DFT results

| compound | functional | result |
|---|---|---|
| Y3Al5O12(110) [Ia-3d]/InP(110) [F-43m] interface | r2SCAN+rVV10 | shortest interfacial contact distance 2.15 angstrom |
| KErTe2(10-14) [R-3m]/SiO2(101) [I-42d] interface | r2SCAN+rVV10 | shortest interfacial contact distance 2.24 angstrom |
| ScAl3(111) [Pm-3m]/CdF2(111) [Fm-3m] interface | r2SCAN+rVV10 | shortest interfacial contact distance 1.77 angstrom; dipole potential step across the interface -0.0893 eV |
| Pm-3m NiAl(110) on Pn-3m Cu2O(110) | r2SCAN+rVV10 | shortest interfacial contact distance 1.85 angstrom |